Simulation summary

| Crystal | Space group | Method | K0 [GPa] |
|---|---|---|---|
| monoclinic FeCo₃ | P2/m | r²SCAN | 202 |
| tetragonal IrNiGe₄ | P4/mmm | HSE | 144 |
| tetragonal HfPdAu | P4/nmm | r²SCAN | 175 |
| hexagonal Zr₆GeP₂ | P-62m | r²SCAN | 139 |
| orthorhombic TiPtSi | Pnma | r²SCAN | 204 |
| hexagonal NaCo₂In₉ | P6/mmm | r²SCAN+rVV10 | 57 |
| La2Ir2Ni | Immm | PET-OMat-S (machine-learned potential) | 108 |
| hexagonal BaZn(BO₃)F | P-6 | r²SCAN+rVV10 | 97 |
| orthorhombic SnSiP | Cmcm | r²SCAN+rVV10 | 59 |
| ScMg4Zn7 | P3m1 | r²SCAN | 70 |
| BaTiTeO6 | P312 | r²SCAN | 97 |
| tetragonal Mg₂Ir₅AlB₂ | P4/mbm | r²SCAN | 234 |
| tetragonal Sc₅PdSn₄ | P4/mmm | PET-OMAD-S (machine-learned potential) | 75 |
| SrC2-II | C2/c | r²SCAN | 48 |
| Sr2(BO3)Br | P-3m1 | r²SCAN | 54 |
| Ce2CoIr3B4C2 | C222 | MACE-MPA-0 (machine-learned potential) | 198 |